First-principles data

DFT-LDA gives CdZnO2 (P3m1) a cell volume of 214.7 Å³ and a number of formula units Z of 4. SOGGA11 gives CSi2 (No. 141) a cell volume of 154.3 Å³ and a number of formula units Z of 4. GGA-PBE gives FeNiB2 (No. 38) (remark: doubtful) a volume of the conventional unit cell (8 atoms) of 64.38 Å³ and a volume per atom of 8.047 Å³. TM predicts that Heusler FeCo2Ge has a unit-cell volume (Z = 4) of 182.8 Å³ and a volume per atom of 11.42 Å³. r²SCAN gives Fe2Pt3Cu2 (No. 65) a unit cell volume (14 atoms) of 189.1 Å³ and a volume per atom of 13.51 Å³. PBE+D3(BJ) predicts that Hf3ZrS8 (C2/m) has a unit cell volume of 518.1 Å³ and a number of formula units Z of 2. r²SCAN gives Nb3Pd (No. 223) a unit-cell volume of 138.6 Å³, a number of formula units Z of 2 and a volume per atom of 17.32 Å³. r2SCAN+rVV10 predicts that Cs2Ni3Se4 (No. 69) has a unit-cell volume (Z = 4) of 935.6 Å³. GGA-PBE gives HgS (mercury(II) sulfide) (No. 152) a volume of the conventional unit cell (6 atoms) of 132.9 Å³. r2SCAN+U predicts that Ge3MoO6 (No. 2) has a volume of the conventional unit cell (20 atoms) of 255.2 Å³. MACE-MPA-0 (machine-learned potential) gives TlBiSSe (No. 12) a conventional cell volume of 472.0 Å³, a number of formula units Z of 4 and a volume per atom of 29.50 Å³. PET-MAD-S 1.6 (machine-learned potential) gives CaYAsS (R3m) a unit cell volume (hexagonal axes, 12 atoms) of 292.8 Å³. PET-OMAD-S (machine-learned potential) predicts that ZrMoO4F2 (Pmmm) has a unit cell volume (8 atoms) of 125.7 Å³. MACE-MPA-0 (machine-learned potential) gives HAlO2 (R3m) a unit cell volume (hexagonal axes, Z = 3) of 96.35 Å³. r2SCAN+rVV10 predicts that Zn4P6ON12 (I-43m) has a unit cell volume of 512.9 Å³ and a number of formula units Z of 2. MEAM (force field) gives hcp Li (P63/mmc) a unit cell volume of 42.52 Å³ and a number of atoms in the cell of 2.